Calculated properties

PBEsol+DMFT run on Ca3Co4Ga2 (C2/m), (010) surface, 4.1 Å film finished: electronic specific heat coefficient C_el/T = 184.59 mJ/(mol K²)